- triclinic CuHgH2F8 (P-1, triclinic): r2SCAN+rVV10 convex hull distance ΔE_hull 104 meV/atom, energy of cohesion 2.85 eV/atom, D(E_F) 0.28 per eV per atom, Sommerfeld constant without mass enhancement 7.9 mJ/(mol K²), mass density 5.16 g/cm3, E_form (SOC) -1.462 eV/atom
- tetragonal CoPdPt2N (P4/mmm, tetragonal): PBEsol+DMFT Sommerfeld parameter γ 35.915 mJ/(mol K²)
- orthorhombic CaCo5Ge3 (Cmcm, orthorhombic): DFT-r2SCAN convex hull distance ΔE_hull 69 meV/atom, energy of cohesion 4.33 eV/atom, D(E_F) 0.48 per eV per atom, Sommerfeld constant without mass enhancement 10.17 mJ/(mol K²), mass density 6.94 g/cm3
- V6GeAs (Pm-3): PBEsol+DMFT Sommerfeld parameter γ 25.608 mJ/(mol K²)
- Zr2TiC (P-6m2): PBEsol+DMFT Sommerfeld parameter γ 5.880 mJ/(mol K²)
- hexagonal Zr5Sb3Se (P63/mcm, hexagonal): DFT-r2SCAN convex hull distance ΔE_hull 33 meV/atom, energy of cohesion 5.25 eV/atom, D(E_F) 0.61 per eV per atom, Sommerfeld constant without mass enhancement 12.96 mJ/(mol K²), mass density 7.71 g/cm3, E_form (SOC) -0.955 eV/atom
- orthorhombic V3O2F5 (Immm, orthorhombic): r2SCAN+U heat capacity at constant volume (50 K) 25 J/(mol K), heat capacity at constant volume (100 K) 73 J/(mol K), heat capacity at constant volume (200 K) 154 J/(mol K), heat capacity at constant volume (298 K) 195 J/(mol K), heat capacity at constant volume (600 K) 233 J/(mol K), heat capacity at constant volume (1000 K) 243 J/(mol K)
- V4SiC2S (P-6m2): PBEsol+DMFT Sommerfeld parameter γ 15.864 mJ/(mol K²)
- orthorhombic Cr4BC (Fdd2, orthorhombic): PBEsol+DMFT Sommerfeld parameter γ 14.466 mJ/(mol K²)
- hexagonal Y6NiGe2 (P-62m, hexagonal): DFT-r2SCAN convex hull distance ΔE_hull 69 meV/atom, energy of cohesion 4.70 eV/atom, D(E_F) 0.77 per eV per atom, Sommerfeld constant without mass enhancement 16.29 mJ/(mol K²), mass density 5.39 g/cm3
- olivine-type Mn2SiS4: DFT-r2SCAN heat capacity at constant volume (50 K) 35.7 J/(mol K), heat capacity at constant volume (100 K) 86.8 J/(mol K), heat capacity at constant volume (200 K) 135.1 J/(mol K), heat capacity at constant volume (298 K) 153.3 J/(mol K), heat capacity at constant volume (600 K) 168.7 J/(mol K), heat capacity at constant volume (1000 K) 172.2 J/(mol K)
- tetragonal Sr2Cu4AlSi3 (P-4m2, tetragonal): DFT-r2SCAN convex hull distance ΔE_hull 75 meV/atom, energy of cohesion 4.01 eV/atom, D(E_F) 0.39 per eV per atom, Sommerfeld constant without mass enhancement 9.3 mJ/(mol K²), mass density 5.13 g/cm3
- monoclinic Sr2CuAu6Sn (C2/m, monoclinic): DFT-r2SCAN convex hull distance ΔE_hull 89 meV/atom, energy of cohesion 3.58 eV/atom, D(E_F) 0.33 per eV per atom, Sommerfeld constant without mass enhancement 7.9 mJ/(mol K²), mass density 10.73 g/cm3, E_form (SOC) -0.450 eV/atom
- tetragonal AgAlSiTe4 (I-4, tetragonal): DFT-r2SCAN lowest zone-center optical phonon frequency (negative if imaginary) 45.86 1/cm, average linear thermal expansion coefficient at 300 K 10.89 ppm/K, Gruneisen gamma at 300 K 0.826, isobaric heat capacity at 300 K 164.92 J/(mol K), entropy at 298.15 K 280.84 J/(mol K)
- monoclinic TiTa6W2 (C2/m, monoclinic): DFT-r2SCAN convex hull distance ΔE_hull 30 meV/atom, energy of cohesion 7.62 eV/atom, D(E_F) 0.98 per eV per atom, Sommerfeld constant without mass enhancement 20.88 mJ/(mol K²), mass density 15.91 g/cm3, E_form (SOC) -0.024 eV/atom
- cubic dithallium trioxide (Tl2O3): DFT-r2SCAN convex hull distance ΔE_hull 0.0 meV/atom, energy of cohesion 3.32 eV/atom, D(E_F) 0.05 per eV per atom, Sommerfeld constant without mass enhancement 0.55 mJ/(mol K²), mass density 10.18 g/cm3, E_form (SOC) -0.744 eV/atom [measured: cohesive energy 3.12 eV per atom (heats of formation), density 10.353 g/cm³ (avicennite, bixbyite type, from X-ray cell), formation enthalpy -394.6 kJ/mol, or -0.818 eV/atom (Mn2O3 type (D5_3), 298 K)]
- tetragonal Sc2PdSb3 (P-4m2, tetragonal), (001) plane strained biaxially by -1.5%: PBEsol+DMFT Sommerfeld parameter γ 7.560 mJ/(mol K²)
- monoclinic Tl2TeSe3 (C2/c, monoclinic): r2SCAN+rVV10 convex hull distance ΔE_hull 40 meV/atom, energy of cohesion 2.79 eV/atom, D(E_F) 0.03 per eV per atom, Sommerfeld constant without mass enhancement 0.42 mJ/(mol K²), mass density 7.24 g/cm3, E_form (SOC) -0.194 eV/atom
- orthorhombic NbFePd4 (Cmmm, orthorhombic): DFT-r2SCAN convex hull distance ΔE_hull 68 meV/atom, energy of cohesion 4.85 eV/atom, D(E_F) 0.60 per eV per atom, Sommerfeld constant without mass enhancement 8.46 mJ/(mol K²), mass density 10.67 g/cm3
- Ta2WCo (Fm-3m): PBEsol+DMFT Sommerfeld parameter γ 18.336 mJ/(mol K²)
- tetragonal Mg5Rh3 (I4/mmm, tetragonal): DFT-r2SCAN convex hull distance ΔE_hull 23 meV/atom, energy of cohesion 3.53 eV/atom, D(E_F) 0.29 per eV per atom, Sommerfeld constant without mass enhancement 5.44 mJ/(mol K²), mass density 5.62 g/cm3
- C2H2CaO4 (P43212): r2SCAN+rVV10 lattice vibrational entropy at 50 K 20.7 J/(mol K), lattice vibrational entropy at 100 K 58.5 J/(mol K), lattice vibrational entropy at 200 K 123.3 J/(mol K), lattice vibrational entropy at 298 K 171.0 J/(mol K), lattice vibrational entropy at 600 K 271.8 J/(mol K), lattice vibrational entropy at 1000 K 362.7 J/(mol K)
- tetragonal ZrNi2P2 (I4/mmm, tetragonal): PBEsol+DMFT Sommerfeld parameter γ 4.300 mJ/(mol K²)
- Ga3AsSb2 (P3m1): DFT-PBEsol lowest zone-center optical phonon frequency (negative if imaginary) 40.48 1/cm, average linear thermal expansion coefficient at 300 K 7.001 ppm/K, Gruneisen gamma at 300 K 0.797, isobaric heat capacity at 300 K 142.92 J/(mol K), entropy at 298.15 K 221.88 J/(mol K)